Computed values

| compound | symmetry | method | remark | result |
|---|---|---|---|---|
| Ho2 Ni1 Sn6 | Cmmm | r²SCAN | 4f moments left out | magnetic moment per formula unit 0.00 μB |
| Al1 Br1 O1 | Pca21 | rev-vdW-DF2 | - | magnetic moment 0.00 μB/formula unit |
| Al1 Ba1 Si1 | P-6m2 | r²SCAN | - | magnetic moment 0.00 μB per formula unit |
| ZrTa2S7 | P21/m | r²SCAN+rVV10 | - | magnetic moment per formula unit 0.00 μB |
| V5SnC3 | Pmn21 | GGA-PBE | - | magnetic moment 0.00 μB/formula unit |
| O4 Y2 | C2/m | r²SCAN+rVV10 | - | total magnetic moment 0.00 μB per formula unit |
| B2 C8 Cu1 N8 | C2/m | r²SCAN+rVV10 | the magnetic order is undecided | net magnetic moment 1.00 μB/formula unit |
| Cr3 Ga2 Ta3 | Pmm2 | GGA-PBE | - | total magnetic moment 0.17 μB per formula unit |
| Na1 O21 S1 V5 Zn5 | P1 | r²SCANh | - | net moment 0.00 μB/formula unit |
| Mn3Zn2 | Cmcm | r²SCAN | - | total magnetic moment per formula unit 0.00 μB |
| Al7 Co1 Ta2 Ti2 | Imm2 | GGA-PBEsol | another spin order may be lower | total magnetic moment 0.51 μB per formula unit |
| TaGe2 | P6222 | optB86b-vdW | - | total magnetic moment per formula unit 0.00 μ_B |